DFT results

At the r2SCAN+rVV10 level, Ir₉In₇S₂₄ (C2/m, #12) shows a conventional cell volume (Z = 2) of 1634 Å³.
According to r2SCAN+rVV10, MnBr2F8 (P-1) has a conventional cell volume (11 atoms) of 157.8 Å³.
According to PET-MAD-S 1.6 (machine-learned potential), AuNaC₂ (P4/mmm, #123) has a conventional cell volume of 71.84 Å³ and a number of formula units Z of 1.
At the LDA level, Mo₃V₃Si₂ (R32, #155) shows a conventional cell volume (hexagonal axes) of 316.5 Å³ and a number of formula units Z of 3.
According to GGA-PBE, MoW₂Nb (Imm2, #44) has a conventional cell volume (8 atoms) of 131.4 Å³.
According to PBEsol+D3(BJ), Rb₂KCs₃S₆ (Imm2, #44) has a conventional cell volume of 847.7 Å³ and a number of atoms in the cell of 24.
At the r²SCAN level, rock-salt RbBr (Fm-3m) shows a conventional cell volume of 332.6 Å³, a number of atoms in the cell of 8 and a volume per atom of 41.57 Å³.
According to r²SCAN, GeSi₇O₁₆ (Immm, #71) has a conventional cell volume (48 atoms) of 383.5 Å³ and a volume per atom of 7.990 Å³.
At the r²SCAN level, GaRuMoLi (F-43m, #216) shows a conventional cell volume of 216.5 Å³ and a number of atoms in the cell of 16.
According to r²SCAN, Fe₅V₂TiGe₂ (R-3m, #166) has a conventional cell volume (hexagonal axes) of 363.0 Å³ and a number of atoms in the cell of 30.
At the r²SCAN level, BaNa₂O (P4/nmm, #129) shows a conventional cell volume (8 atoms) of 233.4 Å³.
According to r²SCAN, ZnAuZr₂ (Pmmm, #47) has a conventional cell volume of 75.85 Å³ and a number of atoms in the cell of 4.
According to BLYP, Au₂Er (I4/mmm, #139) has a conventional cell volume (6 atoms) of 132.7 Å³.
According to GGA-PBEsol, Au₃Lu₂Y (P4/mmm, #123) has a conventional cell volume of 128.9 Å³ and a number of formula units Z of 1.
At the r2SCAN+D3(BJ)-ATM level, InLaFr₂I₆ (Fm-3m, #225) shows a conventional cell volume (40 atoms) of 2121 Å³.
At the r²SCAN level, VNaF₃ (R3c, #161) shows a conventional cell volume (hexagonal axes, Z = 6) of 375.3 Å³ and a volume per atom of 12.51 Å³.
According to PET-OMat-S (machine-learned potential), Al₂O₃ (Pbcn, #60) has a conventional cell volume (Z = 4) of 171.3 Å³ and a volume per atom of 8.567 Å³.
At the MACE-MPA-0 (machine-learned potential) level, Ga₃AgBa (I4mm, #107) shows a conventional cell volume (10 atoms) of 236.4 Å³.
At the r2SCAN+rVV10 level, AcAgRb₂Br₆ (P2₁/c, #14) shows a conventional cell volume of 712.4 Å³ and a number of formula units Z of 2.
According to HSE, Ti₈La₈Sb₇PO₄₈ (P312, #149) has a conventional cell volume (72 atoms) of 958.3 Å³.
According to GGA-PBEsol, AlScO₃ (Cm, #8) has a conventional cell volume of 222.4 Å³ and a number of atoms in the cell of 20.
According to r2SCAN+rVV10, WLa₆O₁₂ (R-3, #148) has a conventional cell volume (hexagonal axes, 57 atoms) of 904.9 Å³.
At the r2SCAN+rVV10 level, Li3Ba3YSc2O9 (C2221) shows a conventional cell volume (72 atoms) of 964.8 Å³.
At the r²SCAN level, Ho2Cu2In (P4/mbm) shows a conventional cell volume (10 atoms) of 205.7 Å³ and a volume per atom of 20.57 Å³.
According to r2SCAN+SOC, ZnRh₂Ca₂ (Immm, #71) has a conventional cell volume of 200.4 Å³ and a number of formula units Z of 2.
According to LDA, NbTa₅ (P4/mmm, #123) has a conventional cell volume (Z = 1) of 104.0 Å³ and a volume per atom of 17.34 Å³.
According to r²SCAN, Mn₃TeO₆ (R-3, #148) has a conventional cell volume (hexagonal axes) of 721.8 Å³, a number of atoms in the cell of 60 and a volume per atom of 12.03 Å³.
According to r2SCAN+D3(BJ), TiSSe (P6₃mc, #186) has a conventional cell volume of 124.1 Å³, a number of formula units Z of 2 and a volume per atom of 20.69 Å³.
According to PET-OMat-S (machine-learned potential), NbV5 (Cmmm) has a conventional cell volume of 172.0 Å³, a number of formula units Z of 2 and a volume per atom of 14.34 Å³.
According to r2SCAN+rVV10, Zn₄HgSe₅ (I-4, #82) has a conventional cell volume of 471.2 Å³ and a number of formula units Z of 2.
At the r²SCAN level, Fe2Se3 (R-3c) shows a conventional cell volume (hexagonal axes, 30 atoms) of 485.4 Å³.
According to r2SCAN+U, MnF₄ (P-1, #2) has a conventional cell volume (30 atoms) of 350.7 Å³ and a volume per atom of 11.69 Å³.